crystal  space group  theory  remark  result
SrB2C6  P6/mmm  DFT (r2SCAN)  -  magnetization M 0.00 μB per atom
delafossite LaCuO2  -  DFT (r2SCAN)  -  electron DOS mass 1.91 m0; lightest principal electron mass 0.68 m0; m*_e along the heaviest axis 1.17 m0; vertical energy gap from the conduction band edge to the next band up 1.73 eV; DOS effective mass m_d* for holes 15.23 m0; m_h* along the lightest direction 1.87 m0
Zr3InN  Pm-3m, cubic  DFT (r2SCAN)  -  enthalpy of formation -0.96 eV atom⁻¹
Na3VO4  I-42m  RPBE+U  doubtful  hole effective mass m_h* harmonically averaged over directions 7.000 m0